* Sc2AuTl (P4/mmm): SevenNet-l3i5 (machine-learned potential) formation energy per atom -0.54 eV per atom